Calculated properties

crystal, space group, method, result
Ca3Pd4Sn2P2, P-3m1, r²SCAN, unit-cell volume (Z = 1) 224.0 Å³
LiYPCl, No. 160, PBE+D3(BJ), cell volume (hexagonal axes) 254.7 Å³; number of formula units Z 3